Calculated properties

In<sub>2</sub>Ga<sub>2</sub>TeS<sub>5</sub> [Cm, no. 8]; MACE-MPA-0+D3(BJ) (machine-learned potential); mean atomic volume 24 A^3/atom
ScZr<sub>4</sub>Cd [Cmmm, no. 65]; HSEsol (remark: doubtful: it relaxed to a cell whose proportions differ from the given one's by over 8%); mean atomic volume 23 A^3/atom